YFe3Co2 (space group P6/mmm, no. 191) was studied in r2SCAN, where its mean atomic volume equals 14.5 Å³ per atom.

Mn13Ge2I24 (space group P1, no. 1) was studied in r²SCAN+U+rVV10 (remark: the magnetic order is undecided), where its largest atom-resolved magnetic moment equals 4.62 Bohr magnetons and its net magnetization equals 0.04 T.

PdCuAsO (space group P4/nmm) was studied in vdW-DF3-opt2, where its DOS within ~0.2 eV of EF equals 0.535 states/eV per atom.

Within PBEsol, Y2CrN (space group R-3m) (-1.5% biaxial strain in the (0001) plane) is found to have a lowest optical phonon frequency at Γ (imaginary shown as negative) of 94.26 cm⁻¹.

Within r2SCAN, Co3ZnAl2 (space group P4/mmm) is found to have an abs. cross section per particle volume (small sphere in water, 400–700 nm) of 19 μm²/μm³ and an abs. cross section per particle volume (small sphere in water, 700–1350 nm) of 6.2 μm²/μm³.

Within r²SCAN+rVV10, Im-3m Nb(110) on Pnma LaScO3(001), fit 2 is found to have a d_min (film–substrate) of 2.20 Å and an interface dipole of 2.01 eV.

Within LDA (VWN), Ag3Cl2At (space group Imm2, no. 44) is found to have an electron effective mass of 0.15 m0.

Within r2SCAN, Hf2TiIrO8 (space group C2/m, no. 12) (biaxially strained by -4.5% in the (001) plane, cell otherwise fixed) is found to have a mean nearest-neighbor separation of 1.941 Å, a shortest bond length from Ir to its first coordination sphere of 1.931 Å and a longest center-to-vertex distance in the Ir coordination polyhedron of 2.001 Å.

Within r2SCAN, CoSbSe (space group Pmn2_1, no. 31) is found to have a Vzz at the Co nucleus of -1.34 ×10²¹ V/m², an electric field gradient asymmetry η at the cobalt nucleus of 0.90, an unsigned quadrupole coupling constant (QCC) of Co of 13.6 MHz, a highest-frequency Co NQR line of 2.66 MHz, a Vzz at the Sb nucleus of 36.0 ×10²¹ V/m² and an electric field gradient asymmetry η at the antimony nucleus of 0.18.

Within r2SCAN, Sr3LaRh8 (space group R3m, no. 160) is found to have a Re(ε) at 633 nm of -15 and an optical dielectric constant (imaginary part, 633 nm) of 19.

Ir4PtAl5 (space group P4/mmm, no. 123) was studied in r2SCAN, where its formation energy from the elements equals -1.02 eV atom⁻¹.

Within r²SCAN+rVV10 with HSE06 band edges, O incorporated on the Br sublattice in Nb3SBr7 (space group P3m1, no. 156) (3d site at (0.83, 0.17, 0.73)) is found to have a ZPL for capture of a valence-band hole (initial charge state -1) of 1.22 eV, a reorganisation energy λ for hole capture by a centre of charge -1 of 0.29 eV, a mean energy of the phonons coupled to hole capture by a centre of charge -1 of 42 meV, a lower bound on the Huang–Rhys factor S for hole capture in charge state -1 of 7.0, a classical energy barrier for hole capture by multiphonon emission at charge -1 of 0.72 eV and a photoluminescence peak energy for radiative recombination of a valence-band hole with the defect in charge state -1 of 0.92 eV.

Sc5Ir4Ag (space group P4/mmm) was studied in r2SCAN, where its Vzz at the Ag nucleus equals 3.94 ×10²¹ V/m² and its electric field gradient asymmetry η at the silver nucleus equals 0.00.

Ca2MgBi2 (space group Cmc21) (at 300 K) was studied in r²SCAN+rVV10, where its lattice thermal conductivity κL equals 1.2 W m-1 K-1, its lattice thermal conductivity κl in the absence of isotopic disorder equals 1.2 W m-1 K-1, its phonon thermal conductivity for a grain size of 100 nm equals 0.84 W m-1 K-1, its thermal diffusivity of the lattice equals 0.93 mm²/s, its heat capacity at constant volume (Cv) equals 1.28 MJ/(m³ K) and its heat-capacity-weighted phonon–phonon linewidth in per cent of frequency equals 3.5.

Within r2SCAN, CaRhAs (space group P-62m, no. 189) is found to have a ρλ product along the least favorable axis of 303 ×10⁻¹⁶ Ω m².

The (-111) face of PdTe7O15 (space group P1, no. 1) was studied in r²SCAN+rVV10, where its specific surface energy equals 0.59 J/m2.